{"compound": "MnMoO4", "space_group": "Pnma", "method": "r2SCAN meta-GGA", "remark": "not an altermagnet", "degree of spin polarisation of a current flowing in the best direction [%]": 0.00, "maximum altermagnetic spin splitting [eV]": 0.00, "average AM spin splitting [eV]": 0.000}
{"compound": "CoGa2O4", "space_group": "Fd-3m", "method": "r2SCAN meta-GGA", "remark": "not an altermagnet", "degree of spin polarisation of a current flowing in the best direction [%]": 0.00, "maximum altermagnetic spin splitting [eV]": 0.00, "average AM spin splitting [eV]": 0.000}